According to DFT-r2SCAN, Ca$_{3}$AuIn$_{2}$ (space group P4/mmm) has a real part of the dielectric constant at a wavelength of 633 nm of -8.6 and an imaginary part of the relative permittivity at 633 nm of 7.4. At the DFT-r2SCAN level, Zr$_{4}$AuC$_{2}$P (space group P-6m2) shows an orbital-resolved DOS at E$_{F}$ for Zr 4d (eV⁻¹ per Zr atom) of 0.52, an orbital-resolved DOS at E$_{F}$ for Au 5d (eV⁻¹ per Au atom) of 0.084, an orbital-resolved DOS at E$_{F}$ for C 2p (eV⁻¹ per C atom) of 0.093 and an orbital-resolved DOS at E$_{F}$ for P 3p (eV⁻¹ per P atom) of 0.082.